Compound  Symmetry  Functional  Result
fcc Xe  -  HSE06+D3  unit cell volume (4 atoms) 288.0 Å³
TiTaO4  Pnc2  PBEsol  unit cell volume (12 atoms) 132.3 Å³
Cs5AuO2Se  P4/mmm  PBEsol  unit cell volume (9 atoms) 326.6 Å³
La3Pt2Sn3  Cmcm  r2SCAN  unit cell volume 843.5 Å³; number of atoms in the cell 32
KBiSSe  P2/m  PBEsol  unit cell volume 225.2 Å³; number of atoms in the cell 8
Cu2ZnBeTe4  I-42m  r²SCAN+rVV10  unit cell volume 395.7 Å³; number of atoms in the cell 16; volume per atom 24.73 Å³
Hf2S  P6_3/mmc  PBEsol  unit cell volume (6 atoms) 113.1 Å³; volume per atom 18.85 Å³
HfPtSe3Te  C2/m  r²SCAN+D3(BJ)  unit cell volume (Z = 4) 597.3 Å³; volume per atom 24.89 Å³
ordered Mg0.5Cd0.5TiO3  R3  HSE06  unit cell volume (hexagonal axes, 30 atoms) 327.9 Å³
Ca2AsH  P4/nmm  PBEsol  unit cell volume 154.7 Å³; number of formula units Z 2; volume per atom 19.34 Å³
ordered Hg0.5Zn0.5Se  I-42d  r2SCAN  unit cell volume 413.4 Å³; number of atoms in the cell 16; volume per atom 25.84 Å³
Pt4PdCu4  I4/mmm  r2SCAN  unit cell volume (18 atoms) 247.3 Å³